| Formula | Space group | System | Functional | Remark | Result |
|---|---|---|---|---|---|
| HgZn2Te3 | Cc | - | r2SCAN+rVV10 | - | rigidity modulus 20.5 GPa; Young's modulus 54.1 GPa; Poisson's ratio ν 0.32; ρ_calc 6.57 g cm⁻³; bulk modulus 49.1 GPa; universal elastic anisotropy (AU) 0.83 |
| C6H6N2O2Te | P-1 | - | LDA | - | hole eff. mass (directional harmonic avg.) 2.309 mₑ |
| Cu2SbSe3 | C2/m | - | r2SCAN+rVV10 | - | interband part of Im ε(ω) at a photon energy of 3 eV 14; interband part of Im ε(ω) at a photon energy of 5 eV 7.7 |
| La-Pd-Ga compound LaPdGa6 | P4/mmm | - | r²SCAN | - | critical temperature for superconductivity with Coulomb parameter μ* = 0.10 1.0 K; critical temperature for superconductivity with Coulomb parameter μ* = 0.16 0.26 K |
| yttrium hafnium boride YHfB4 | P6/mmm | - | r²SCAN | - | product of resistivity and electron mean free path along the least favourable axis 15.0 ×10⁻¹⁶ Ω m² |
| Ca(VO)2(PO4)2·4H2O | P1 | - | r2SCAN+U | - | elastic constant C11 200 GPa; elastic constant C12 33.8 GPa; elastic constant C13 49.0 GPa; elastic constant C22 209 GPa; elastic constant C23 40.8 GPa; elastic constant C33 110 GPa |
| Ga2BAsS2 | P3m1 | - | r2SCAN+rVV10 | - | cell volume per atom 18.7 A^3/atom |
| Ca4PtCu | C2/c | - | r²SCAN | - | product of resistivity and electron mean free path along the least favourable axis 33.0 ×10⁻¹⁶ Ω m² |
| AcHAt2 | R3m | - | r2SCAN shifted to the HSE06 gap+SOC | - | long-wavelength limit of the optical refractive index n∞ 2.33; optical dielectric constant 5.45; refractive index at 589 nm 2.48; optical anisotropy Δn in the long-wavelength limit 0.024; Δn(589 nm) 0.027; constringence 12 |
| barium gallium fluoride BaGaF5 | P212121 | Ga-site Zn, at the defect's most favorable μ limit | r2SCAN with HSE06 band edges | further charges may be stable; Its formation energy is below zero at every Fermi level, so either the crystal takes up this defect in bulk, or a competing phase that would limit it isn't listed | formation energy at the VBM for charge state 0 -0.21 eV; formation energy at the VBM for charge state -1 3.41 eV |
| Ti-Ni-Cu-Al compound Ti2Ni3CuAl2 | P3m1 | - | r²SCAN | - | Ti 3d projected DOS at the Fermi level (states/eV per Ti atom) 0.68; Ni 3d projected DOS at the Fermi level (states/eV per Ni atom) 0.23; Cu 3d projected DOS at the Fermi level (states/eV per Cu atom) 0.068; Al 3p projected DOS at the Fermi level (states/eV per Al atom) 0.23 |
| Ta3SeBr6Cl | P3m1 | - | r2SCAN+rVV10 | - | distance between the nearest tantalum and selenium atoms 2.51 Å; distance between the nearest tantalum and bromine atoms 2.55 Å; distance between the nearest tantalum and chlorine atoms 2.71 Å |
| C15 TiCo2 | - | - | r²SCAN | - | interband part of Im ε(ω) at a photon energy of 3 eV 24; interband part of Im ε(ω) at a photon energy of 5 eV 8.0 |
| Ti-Ni-Rh compound Ti2Ni3Rh3 | Pmmm | - | r²SCAN | - | interband part of Im ε(ω) at a photon energy of 3 eV 26; interband part of Im ε(ω) at a photon energy of 5 eV 7.4 |
| Ba2LaPd4Sn3 | P-4m2 | - | r²SCAN | - | Ba 5d projected DOS at the Fermi level (states/eV per Ba atom) 0.56; La 5d projected DOS at the Fermi level (states/eV per La atom) 0.64; La 4f projected DOS at the Fermi level (states/eV per La atom) 0.077; Pd 4d projected DOS at the Fermi level (states/eV per Pd atom) 0.22; Sn 5s projected DOS at the Fermi level (states/eV per Sn atom) 0.037; Sn 5p projected DOS at the Fermi level (states/eV per Sn atom) 0.67 |
| Pb9O4Br10(100) slab | P4/n | outermost layer Br, subsurface Br and Pb, from the bulk band edges | r2SCAN+rVV10 | - | surface electron affinity 3.25 eV |
| sodium molybdenum chloride NaMoCl6 | P42/m | - | HSE06 | - | calculated bandgap energy 1.43 eV |
| cubic perovskite CsCaF3 | Pm-3m | interstitial H | r2SCAN with HSE06 band edges | - | zero-phonon energy for hole capture at a centre of charge -1 5.67 eV; relaxation energy for hole capture in charge state -1 2.15 eV; average phonon energy for hole capture in charge state -1 31 meV; lower-bound estimate of the Huang–Rhys parameter S for hole trapping in charge state -1 68.6; PL band maximum ħω_max for radiative capture of a VBM hole in charge state -1 3.52 eV |
| Zn4Be3Si3O13(110) slab | P-43n | - | r²SCAN | - | specific surface energy 1.04 J m-2 |
| SrSnO3 | C2/m | - | r²SCAN | - | elastic constant C46 15.9 GPa |
| Ca-Mg-Ga compound CaMg2Ga | P4/nmm | - | r²SCAN | - | Ca 3d projected DOS at the Fermi level (states/eV per Ca atom) 0.35; Ga 4s projected DOS at the Fermi level (states/eV per Ga atom) 0.027; Ga 4p projected DOS at the Fermi level (states/eV per Ga atom) 0.71 |
| epsilon-Ag3Sn | Pmmn | under uniaxial strain of -1.5% in the [010] direction | r²SCAN | without LO-TO splitting | top zone-centre optical mode 152 cm^-1 |
| As2SO6 | P21212 | - | r2SCAN+rVV10 | - | in-plane electron effective mass 1.9 mₑ; density of states effective mass for electrons 2.9 mₑ; 300 K effective density of conduction-band states NC 1.2e+20 per cm³; gap to the next-higher conduction band 0.00 eV; hole effective mass 1.8 mₑ; hole effective mass parallel to the layers 2.4 mₑ |
| strontium phosphide SrP | C2/m | - | SOGGA | - | formation energy per atom -0.81 eV/atom |